Computed values

amorphous Cu57Ta37Zr6 by DFT-r2SCAN (remark: a learned potential made the glass; the alloy has partly unmixed) -> c_v (harmonic, 500 K) 0.226 kJ/(kg K), c_v (harmonic, 600 K) 0.227 kJ/(kg K)
amorphous Ge28Se39S33 by r²SCAN+rVV10 (remark: a learned potential made the glass) -> c_v (harmonic, 100 K) 0.237 kJ/(kg K), c_v (harmonic, 150 K) 0.298 kJ/(kg K), c_v (harmonic, 200 K) 0.334 kJ/(kg K), c_v (harmonic, 250 K) 0.355 kJ/(kg K), c_v (harmonic, 300 K) 0.369 kJ/(kg K), c_v (harmonic, 400 K) 0.383 kJ/(kg K)
amorphous Co71P18Mo6B5 by DFT-r2SCAN (remark: a learned potential made the glass) -> c_v (harmonic, 500 K) 0.444 kJ/(kg K), c_v (harmonic, 600 K) 0.450 kJ/(kg K)
amorphous Ta₂₀.₉Mg₁₃.₄O₆₅.₇ by r²SCAN+rVV10 (remark: a learned potential made the glass) -> c_v (harmonic, 500 K) 0.425 kJ/(kg K), c_v (harmonic, 600 K) 0.441 kJ/(kg K)